Calculated properties

Q: What does r2SCAN + SOC give for BiSbTe3 (R3m) (remark: The undoped crystal's own electrons and holes change the coefficient by 10 μV/K or more up to 10¹⁹ per cm³ at 300 K, up to 10²⁰ at 600 K and up to 10²⁰ at 900 K, and the second set's often at heavier doping and lower temperature too. Those values hang on the gap, and on giving electrons and holes the same relaxation time. r2SCAN usually makes a gap too narrow. HSE06 gives these bands a gap of 0.06 eV)?
A: The undoped c-axis Seebeck coefficient at 300 K is 140 μV K⁻¹, the undoped c-axis Seebeck coefficient at 600 K is 163 μV K⁻¹ and the undoped c-axis Seebeck coefficient at 900 K is 145 μV K⁻¹.

Task: estimate the r2SCAN result for CsNb4S4Ta10W12 (P4/mmm).
Answer: magnetization M 0.00 Bohr magnetons per atom

Task: estimate the HSE06 result for the Si_Zr–Vac_Zr pair in monoclinic zirconium oxide (P21/c) (remark: the host may rearrange around Si_Zr–v_Zr(0)).
Answer: metastable (0/-) thermodynamic transition level above the valence band edge 1.80 eV and metastable (0/-) thermodynamic transition level below the conduction band edge 3.41 eV

Q: What does MACE-MPA-0 (machine-learned potential) give for Hg2Mg3Se3Te2 (Cm)?
A: The ΔH_f is -0.73 eV per atom.

Q: What does r2SCAN+rVV10 with HSE06 band edges give for the point defect As_Sb in AsGa4Sb3 (P-43m) (growth conditions most conducive to defect formation)?
A: The E_form at the VBM (q = 0) is 0.01 eV.

Q: What does r2SCAN give for cobalt-hafnium-iron-phosphorus glass (56 at.% Co, 18 at.% Hf, 12 at.% Fe and 14 at.% P) (remark: a learned potential made the glass; this method failed its lab check)?
A: The κ_lat at T = 300 K is 0.61 W/m·K.

Q: What does r2SCAN give for Pd2PtBi2 (R-3m)?
A: The spectral extent of optical hyperbolicity is 0.00 eV and the interband ε_2 averaged over 800–2500 nm is 46.

Task: estimate the r2SCAN+U result for B4NiO7 (F-43m).
Answer: bulk modulus 207 GPa